First-principles data

We ran r²SCAN on Al3 Mg1 Sc5 [No. 193] and found that its closest Sc–Al contact distance is 2.83 Å, its NN Mg–Mg separation is 3.03 Å and its NN Sc–Sc separation is 3.03 Å. When ordered InTe$_{0.5}$Se$_{0.5}$ [No. 46] is calculated with HSE06, the volume is 30.9 Å^3/atom. When Ga4 La2 Pt3 Zn1 [No. 115] is calculated with r²SCAN, the reflectivity at 450 nm is 50 %, the reflectivity at 550 nm is 55 %, the reflectivity at 633 nm is 57 % and the reflectivity at 650 nm is 58 %. We ran r²SCAN on Ga2 Ru1 Y1 [No. 11] and found that its 46 component of the elastic stiffness tensor in Voigt notation is 9.9 GPa. When Si4 Sr5 [No. 12] is calculated with r²SCAN, the calculated VBM–CBM gap is 0.00 eV. We ran HSEsol on Cu2CdGeSe2S2 [Fmm2] (remark: doubtful: it includes the strain energy of another functional's geometry) and found that its formation energy referenced to the I$\bar{4}$2m phases of Cu$_{2}$CdGeSe$_{4}$ and Cu$_{2}$CdGeS$_{4}$ is 7.417 meV per atom. We ran r2SCAN+rVV10 on orthorhombic CaSc$_{2}$O$_{4}$(001)/cubic GaN(100), lattice match 2 and found that its W$_{sep}$ is 3.13 J m⁻², its shortest distance across the interface is 1.86 Å and its interface dipole potential is -3.68 eV. We ran r²SCAN on Ag1 F8 Tl2 [No. 12] and found that its electric field gradient V$_{zz}$ at Tl is 9.62 ×10²¹ V/m², its (V$_{xx}$ − V$_{yy}$)/V$_{zz}$ at the Tl site is 0.94, its electric field gradient V$_{zz}$ at Ag is 19.7 ×10²¹ V/m² and its (V$_{xx}$ − V$_{yy}$)/V$_{zz}$ at the Ag site is 0.28.